{"formula": "InPbIO₆", "sg": "P312, No. 149", "xc": "r2SCAN", "conventional cell volume (Z = 1) [Å³]": 134.5, "volume per atom [Å³]": 14.95}
{"formula": "HfNb2WO10", "sg": "P4mm", "xc": "PBEsol", "conventional cell volume [Å³]": 200.7, "number of atoms in the cell": 14}